Calculated properties

MoSnS₄ in #51 / rev-vdW-DF2 / unit cell volume: 239.9 Å³ / number of formula units Z: 2
Cu₁₂Al₁₃Ge₃O₃₂H in #6 / r2SCAN+U+rVV10 / unit-cell volume: 606.9 Å³ / number of atoms in the cell: 61